Computed values

Hf$_3$Pd$_4$Sb$_4$ in I$\bar{4}$2m was studied in r²SCAN, where its compression modulus equals 115 GPa. Within r²SCAN, YSc$_5$Ga$_3$ in P6$_3$/mcm is found to have a compression modulus of 72 GPa. Within PET-OMAD-S (machine-learned potential), Cd$_2$Mg$_3$S$_3$Se$_2$ in Imm2 is found to have a compression modulus of 53 GPa. AgZnGaTe$_3$ in C222 was studied in r2SCAN+rVV10, where its compression modulus equals 50 GPa.